formula  space group  system  method  remark  Seebeck coefficient S at T = 900 K and doping concentration 1e+18 cm⁻³ [uV/K]  Seebeck coefficient S at T = 900 K and doping concentration 1e+19 cm⁻³ [uV/K]  Seebeck coefficient S at T = 900 K and doping concentration 1e+20 cm⁻³ [uV/K]  Seebeck coefficient S at T = 900 K and doping concentration 1e+21 cm⁻³ [uV/K]
ScAlO3 perovskite  Pnma  electrons  r²SCAN+SOC  -  -843  -645  -447  -250
HgMoO4  C2/c  hole carriers  r²SCAN+SOC  -  777  578  381  188
RhSn  P2_13  hole carriers  r²SCAN+SOC  The undoped crystal's own electrons and holes change the coefficient by 10 μV/K or more up to 10²¹ per cm³ at 300 K, up to 10²¹ at 600 K and up to 10²¹ at 900 K, and the second set's often at heavier doping and lower temperature too. Those values hang on the overlap, and on giving electrons and holes the same relaxation time. HSE06 gives these bands no gap  30  30  33  50
CuPN2  I-42d  holes  HSE06+SOC  -  892  694  496  298